DFT results

Cd2Mg2Te3Se (space group C2, #5) by r2SCAN+rVV10 and r2SCAN (remark: signs depend on the cell's orientation) → piezoelectric stress coefficient e14 0.07 C/m², piezoelectric stress coefficient e16 -0.11 C/m², piezoelectric stress coefficient e21 -0.14 C/m², piezoelectric stress coefficient e22 -0.01 C/m², piezoelectric stress coefficient e23 0.09 C/m², piezoelectric stress coefficient e25 0.09 C/m²
VTiMnSe4 (space group Cm, #8) by r2SCAN+U and PBEsol+U (remark: signs depend on the cell's orientation) → piezoelectric stress coefficient e11 -0.60 C/m², piezoelectric stress coefficient e12 0.06 C/m², piezoelectric stress coefficient e13 0.05 C/m², piezoelectric stress coefficient e15 0.22 C/m², piezoelectric stress coefficient e24 -0.29 C/m², piezoelectric stress coefficient e26 -0.26 C/m²
SrNiF4 (space group Cmc21) by r2SCAN+U and HSE06 (remark: signs depend on the cell's orientation) → piezoelectric stress coefficient e15 0.05 C/m², piezoelectric stress coefficient e24 1.22 C/m², piezoelectric stress coefficient e31 0.02 C/m², piezoelectric stress coefficient e32 0.01 C/m², piezoelectric stress coefficient e33 -0.34 C/m²
Ga2SbP (space group P-4m2) by r2SCAN+rVV10 and r2SCAN (remark: signs depend on the cell's orientation) → piezoelectric stress coefficient e15 -0.26 C/m², piezoelectric stress coefficient e31 -0.22 C/m²
TlTbP2Se6 (space group P21) by r2SCAN+rVV10 and r2SCAN (remark: signs depend on the cell's orientation) → piezoelectric stress coefficient e34 -0.07 C/m², piezoelectric stress coefficient e36 -0.02 C/m²
SnRb2O2 (space group P212121, #19) by DFT (r2SCAN) (remark: signs depend on the cell's orientation) → piezoelectric stress coefficient e14 -0.08 C/m², piezoelectric stress coefficient e25 -0.09 C/m², piezoelectric stress coefficient e36 -0.05 C/m²
GaZnAgS3 (space group Cm, #8) by DFT (r2SCAN) (remark: signs depend on the cell's orientation) → piezoelectric stress coefficient e11 -0.20 C/m², piezoelectric stress coefficient e12 0.03 C/m², piezoelectric stress coefficient e13 0.19 C/m², piezoelectric stress coefficient e15 0.10 C/m², piezoelectric stress coefficient e24 -0.08 C/m², piezoelectric stress coefficient e26 0.01 C/m²
BeHgS2 (space group Cm, #8) by DFT (r2SCAN) (remark: signs depend on the cell's orientation) → piezoelectric stress coefficient e11 0.43 C/m², piezoelectric stress coefficient e12 -0.04 C/m², piezoelectric stress coefficient e13 -0.18 C/m², piezoelectric stress coefficient e15 0.21 C/m², piezoelectric stress coefficient e24 -0.18 C/m², piezoelectric stress coefficient e26 -0.19 C/m²
Zr4YO9 (space group P1, #1) by r2SCAN and PBEsol+U (remark: signs depend on the cell's orientation) → piezoelectric stress coefficient e11 0.35 C/m², piezoelectric stress coefficient e12 1.29 C/m², piezoelectric stress coefficient e13 -0.36 C/m², piezoelectric stress coefficient e14 -0.30 C/m², piezoelectric stress coefficient e15 -0.46 C/m², piezoelectric stress coefficient e16 0.06 C/m²
TiLiP2O7 (space group P21, #4) by r2SCAN+U and HSE06 (remark: signs depend on the cell's orientation) → piezoelectric stress coefficient e14 0.03 C/m², piezoelectric stress coefficient e16 0.09 C/m², piezoelectric stress coefficient e21 0.35 C/m², piezoelectric stress coefficient e22 0.16 C/m², piezoelectric stress coefficient e23 0.40 C/m², piezoelectric stress coefficient e25 0.00 C/m²